First-principles data

| Formula | Symmetry | Theory | Result |
|---|---|---|---|
| rhombohedral In2 Pt3 Zr2 | R$\bar{3}$m | HSE06 | E$_{form}$ -0.9 eV/atom |
| tetragonal Ag2 In1 Mg5 | I4/mcm | r2SCAN | interband contribution to ε$_2$ at 0.5 eV 193; interband contribution to ε$_2$ at 0.75 eV 115; interband contribution to ε$_2$ at 1 eV 67; interband contribution to ε$_2$ at 1.25 eV 55; interband contribution to ε$_2$ at 1.5 eV 30; interband contribution to ε$_2$ at 2 eV 15 |